Sr4Sn4O11 (space group Pm), mobile electrons; HSE06+SOC; thermopower at 300 K for a doping level of 1e+18 cm⁻³ -363 μV/K; thermopower at 300 K for a doping level of 1e+19 cm⁻³ -177 μV/K; thermopower at 300 K for a doping level of 1e+20 cm⁻³ -52 μV/K
TiAlN2(001) [rock salt (100)]/MgO(100); r2SCAN+rVV10; minimum distance across the interface d_min 2.06 angstrom; interface dipole (ID) 2.36 eV
AgGa(SeO3)2 (space group Pnma); HSE06; calculated band gap 4.9 eV
CaRhCoP2 (space group I-4m2), +1.5% biaxial strain in the (100) plane, other dimensions held; N12; spin polarisation near the Fermi level 17.43 %; highest spin magnetic moment among all atomic sites 0.563 Bohr magnetons
TaNb2C3 (space group C2/m); r2SCAN; ε2 at 3 eV excluding the intraband (Drude) term 7.8; ε2 at 5 eV excluding the intraband (Drude) term 13
Ti3CBi (space group Cmcm); r2SCAN; mass density 7.49 g/cc; ΔE vs. competing phases -7 meV/atom; cohesive energy 5.37 eV/atom; density of states at the Fermi energy 0.58 per eV per atom
Ca4N2HBr (space group R-3m); r2SCAN (remark: without LO-TO splitting); highest phonon wavenumber at q = 0 (without LO–TO splitting) 822 cm⁻¹
Mg2NiAuN (space group P4/mmm); r2SCAN; unscreened plasma frequency 3.00 eV; Fermi velocity vF (rms) 5.30 ×10⁵ m/s; figure of merit ρ0λ 32.8 ×10⁻¹⁶ Ω m²; ωp,min 2.82 eV; ωp,max 3.33 eV; product of bulk resistivity and mean free path (ρ0λ) along the optimal axis 22.5 ×10⁻¹⁶ Ω m²
NaSrCuS2 (space group P2/c); r2SCAN; principal component of the electric field gradient at the sulfur site 4.90 ×10²¹ V/m²; quadrupole asymmetry parameter for sulfur 0.14; S NQCC (absolute value) 8.22 MHz; highest nuclear quadrupole resonance frequency of sulfur 4.12 MHz
CaLiIn5 (space group P4/mmm); PBEsol; bulk modulus K 40 GPa
Sr3Ga2P4 (space group C2/c), Nd_Sr center, crystallographic site 4e, x/a = 0, y/b = 0.1, z/c = 0.25; HSE06 (remark: 4f levels left out); ε(0/+1) − Ev 1.52 eV; Ec − ε(0/+1) 0.26 eV
Sc6Al2CO (space group Fm-3m); r2SCAN; Sc–C nearest-neighbor distance 2.21 angstrom; Sc–O nearest-neighbor distance 2.23 angstrom; Sc–Al nearest-neighbor distance 3.14 angstrom